First-principles data

compound & space group & system & method & remark & result \\
\hline
La$_{9}$Co$_{2}$NiBi$_{3}$ & P-3m1 & uniaxially strained by +2.4% along [1-100] & MS-PBEl & doubtful: the cells may differ in a second way, such as a distortion that only some of them made, so their differences needn't come from the stated change & D(E) averaged from about 0.4 eV below to about 0.4 eV above E$_{F}$ 0.899 states/eV per atom \\
Na$_{2}$HgO$_{2}$ & I4/mmm & point defect Li$_\text{Hg}$ & r2SCAN with HSE06 band edges & further charges may be stable & trap level E$_{t}$ − E$_{v}$ (0/1-) 1.80 eV; trap depth E$_{c}$ − E$_{t}$ (0/1-) 1.16 eV \\
Mn$_{2}$Pd$_{3}$Sb & P-3m1 & - & r2SCAN & - & average Mn Bader charge 0.87 e; average Pd Bader charge -0.66 e; average Sb Bader charge 0.23 e \\
Y$_{4}$SiSe$_{3}$ & Cmmm & - & HSE06 & - & calculated bandgap 0.00 eV \\
CePd6Cd intermetallic & P4/mmm & - & r2SCAN & - & N_5d(E$_{F}$) of Ce in states/(eV·Ce atom) 0.27; N_4f(E$_{F}$) of Ce in states/(eV·Ce atom) 0.47; N_4d(E$_{F}$) of Pd in states/(eV·Pd atom) 0.076; N_4d(E$_{F}$) of Cd in states/(eV·Cd atom) 0.012 \\
Sc$_{3}$AlB$_{8}$ & P6/mmm & - & PET-OMAD-S (machine-learned potential) & - & bulk modulus 177 GPa \\
ordered TiNiGe$_{0.25}$Si$_{0.75}$ & Pm & uniaxially strained by +0.5% along [100] & PBEsol & - & unit-cell edge length a 6.149 Å; lattice constant b 3.638 Å; lattice constant c 6.981 Å; calculated density 6.200 g/cc; mean NN distance 2.386 Å; shortest bond length from Ti to its first coordination sphere 2.563 Å \\
La$_{3}$FeSiS$_{7}$ & P6$_{3}$ & - & r2SCAN & without LO-TO splitting & ω$_{max}$(Γ) 548 1/cm \\
P4/mmm TiAl(101) on R-3 ZnGeO3(0001) & - & - & r2SCAN+rVV10 & this method failed a lab check: work of separation & interfacial work of separation 1.46 J m⁻² \\
Sr$_{2}$CaRh$_{4}$Sb$_{3}$ & P-4m2 & - & r2SCAN & - & bulk modulus 92 GPa \\
Y$_{5}$W$_{2}$O$_{12}$(11-2) slab & C2/m & - & r2SCAN+U+rVV10 & the crystal distorts in a learned potential & surface EA (semi-local DFT) 2.60 eV; surface ionisation potential from a semi-local functional 3.85 eV \\
LiHfPtTl & F-43m & - & evGW@r2SCAN & - & calculated smallest valence-to-conduction band gap at the same k-point 2.314 eV \\